crystal & method & remark & valence-band offset ΔEv [eV] & conduction band edge discontinuity at the interface [eV] \\
\hline
Al4As3Sb on GaIn3As4 at +0% strain, anion first & VASP (PBE) & positive if it keeps its carrier in the second material & 0.0910 & 0.650 \\